First-principles data

B6N6H10 (C2/c) | r2SCAN+rVV10 | cell volume V 802.6 Å³ | number of atoms in the cell 88 | volume per atom 9.120 Å³
KScTe₂ (P4̄2₁m, No. 113) | r2SCAN meta-GGA | unit cell volume (8 atoms) 275.6 Å³
Ti4VN4 (I4/m) | DFT (PBEsol) | unit cell volume (18 atoms) 179.7 Å³
GaAl₂Pt₃Y₆ (C2, No. 5) | HSE06 hybrid DFT | volume of the unit cell (Z = 2) 558.6 Å³
SnHfGeSiO8 (Pmmm) | SevenNet-l3i5 (machine-learned potential) | cell volume V 131.0 Å³ | number of atoms in the cell 12
AuAsTe (C2/c, No. 15) | r2SCAN+rVV10 | volume of the conventional unit cell (24 atoms) 599.5 Å³
Cu₄BN₂Cl (P4/mmm, No. 123) | DFT (PBEsol) | unit cell volume (Z = 1) 94.43 Å³ | volume per atom 11.80 Å³
TaFeO₄ (C2/m, No. 12) | r2SCAN+U | cell volume V (Z = 4) 307.0 Å³
Zn₃Cd₂O₅ (R3m, No. 160) | MACE-MPA-0 (machine-learned potential) | volume of the unit cell (hexagonal axes, 30 atoms) 423.6 Å³ | volume per atom 14.12 Å³
In₂AsSb (R3m, No. 160) | PET-OMat-S (machine-learned potential) | cell volume V (hexagonal axes) 793.4 Å³ | number of atoms in the cell 24
K2MgBeP2 (Ibam) | r2SCAN+rVV10 | unit cell volume 523.4 Å³ | number of formula units Z 4 | volume per atom 21.81 Å³
Al₃In₃LuMg (P4̄m2, No. 115) | PET-OMat-S (machine-learned potential) | unit cell volume (8 atoms) 171.5 Å³
BiSbTe₂Se (R3m, No. 160) | r2SCAN+D4 | volume of the unit cell (hexagonal axes) 485.2 Å³ | number of formula units Z 3
Sb (Pm3̄m, No. 221) | DFT (PBEsol) | unit cell volume (1 atom) 28.87 Å³
Au₃W₂P₅ (Pmn2₁, No. 31) | r2SCAN+rVV10 | unit-cell volume 1275 Å³ | number of formula units Z 8
clausthalite (PbSe) | r2SCAN meta-GGA | unit cell volume (Z = 4) 235.9 Å³
MgRh2As (Fm-3m) | r2SCAN+rVV10 | unit-cell volume 227.2 Å³ | number of atoms in the cell 16 | volume per atom 14.20 Å³
WTa₄ (R3̄m, No. 166) | HSE06 hybrid DFT | unit cell volume (hexagonal axes, 15 atoms) 263.7 Å³ | volume per atom 17.58 Å³
CaZrSi2O7 (C2) | r2SCAN meta-GGA | volume of the unit cell 274.2 Å³ | number of atoms in the cell 22
RbAsS₂ (Cc, No. 9) | r2SCAN meta-GGA | volume of the conventional unit cell 516.2 Å³ | number of atoms in the cell 16
Cs5Y3Cr2S10 (P-3m1) | r2SCAN+rVV10 | cell volume V (20 atoms) 524.2 Å³ | volume per atom 26.21 Å³
Ag₂Te₃S (P2₁/c, No. 14) | HSE06 hybrid DFT | cell volume V 768.2 Å³ | number of atoms in the cell 24
skutterudite Ru₄CeP₁₂ | SCAN | unit cell volume (Z = 2) 518.2 Å³
PdAgCuS4 (Imma) | DFT (PBEsol) | unit-cell volume (28 atoms) 506.4 Å³
Li2TaNbO6 (R3) | r2SCAN meta-GGA | unit cell volume (hexagonal axes) 316.2 Å³ | number of formula units Z 3 | volume per atom 10.54 Å³
Pd₅ZrAs (P4/mmm, No. 123) | DFT (PBEsol) | cell volume 111.9 Å³ | number of formula units Z 1 | volume per atom 15.98 Å³
Ag2Li2TiS4 (I-42m) | PET-OMat-S (machine-learned potential) | volume of the conventional unit cell 385.3 Å³ | number of atoms in the cell 18
Ca₂GeTe₄ (Pnma, No. 62) | r2SCAN+rVV10 | conventional cell volume (Z = 4) 999.6 Å³ | volume per atom 35.70 Å³
Ir₂HfMg (Fm3̄m, No. 225) | r2SCAN meta-GGA | cell volume V (16 atoms) 254.7 Å³
Nb₂Ta₂AsP₃ (C2, No. 5) | optB86b-vdW | volume of the unit cell (16 atoms) 259.6 Å³
V₂TeSe₃ (P3̄m1, No. 164) | HSE06+D3(BJ) | cell volume (12 atoms) 240.8 Å³
Ge₂ZrSiO₆ (Amm2, No. 38) | DFT (PBE) | unit-cell volume (20 atoms) 263.8 Å³